DFT results

* SrPdAgSb2 in I-4m2, #119: r²SCAN+rVV10 conventional cell volume 244.7 Å³, number of atoms in the cell 10
* Mn6NiAs2 in P-62m, #189: HISS (remark: doubtful) conventional cell volume (9 atoms) 159.0 Å³
* ScCrAl in Imma, #74: PBE conventional cell volume (Z = 4) 207.7 Å³, volume per atom 17.31 Å³
* Fr4OCl2 in I4/mmm, #139: HSE06 conventional cell volume (14 atoms) 624.2 Å³
* NbVW in P-3m1, #164: HISS (remark: doubtful: it relaxed to a cell whose proportions differ from the given one's by over 8%) conventional cell volume (Z = 2) 93.15 Å³
* K2HSBr in P2_1/m, #11: HSE06 conventional cell volume 291.3 Å³, number of atoms in the cell 10, volume per atom 29.13 Å³
* Ru2CoNiSi8 in R3m, #160: PBE conventional cell volume (hexagonal axes, 36 atoms) 507.3 Å³
* ThHSI in R3m, #160: r²SCAN+rVV10 conventional cell volume (hexagonal axes, 12 atoms) 300.6 Å³, volume per atom 25.05 Å³
* PbSc2RuO6 in R3, #146: PBEsol conventional cell volume (hexagonal axes) 374.2 Å³, number of atoms in the cell 30
* CaHgGe in P63/mmc: r2SCAN conventional cell volume (6 atoms) 146.5 Å³
* wurtzite GaSb in P63mc: vdW-DF-cx conventional cell volume (4 atoms) 118.4 Å³, volume per atom 29.60 Å³
* laffittite (AgHgAsS3): MACE-MPA-0 (machine-learned potential) conventional cell volume (24 atoms) 568.9 Å³